Simulation summary

CrNCl (space group Pmmn) | r2SCAN+rVV10 (remark: the magnetic order is undecided) | total magnetic moment per formula unit: 2.00 μB
GdPd2Ga (space group Pnma) | r²SCAN (remark: the magnetic order is undecided) | total magnetic moment per formula unit: 0.00 μB
Cs3Ca2Br4Cl3 (space group I4/mmm) | r²SCAN | total magnetic moment per formula unit: 0.00 μB
TiCl2 (space group Fm-3m) | HSE (remark: another spin order may be lower) | total magnetic moment per formula unit: 2.00 μB
Sr4LaFe4CrO15 (space group Cm) | r2SCAN+U | total magnetic moment per formula unit: 0.00 μB
Cs4CdP2 (space group R-3m) | r2SCAN+rVV10 | total magnetic moment per formula unit: 0.00 μB
FeCoSi (space group Pnma) | GGA-PBEsol | total magnetic moment per formula unit: 1.73 μB
CaSe2 (space group Pa-3) | r2SCAN+rVV10 | total magnetic moment per formula unit: 0.00 μB
Ti3GeC2 (space group P63/mmc) | r2SCAN+D4 | total magnetic moment per formula unit: 0.00 μB
In3O3N (space group R-3m) | HSE | total magnetic moment per formula unit: 0.00 μB
Eu2PBr (space group R-3m) | HSE | total magnetic moment per formula unit: 14.00 μB
CoPtPdNi (space group P4mm) | GGA-PBEsol (remark: another spin order may be lower) | total magnetic moment per formula unit: 3.26 μB
Mn3AgAu (space group P4/nmm) | r²SCAN | total magnetic moment per formula unit: 0.00 μB
LaVOSe2 (space group C2/m) | r²SCAN | total magnetic moment per formula unit: 0.00 μB
MgPdCl5 (space group P-1) | r2SCAN+rVV10 | total magnetic moment per formula unit: 0.00 μB
SrEuI2F2 (space group P4mm) | r2SCAN+rVV10 | total magnetic moment per formula unit: 7.00 μB